compound  space group  method  electronic heat capacity coefficient γ [mJ/(mol K²)]
In3LaRh2  P6/mmm, #191  PBEsol+DMFT  10.674
AgCo2Cu2  I4mm, #107  PBEsol+DMFT  71.20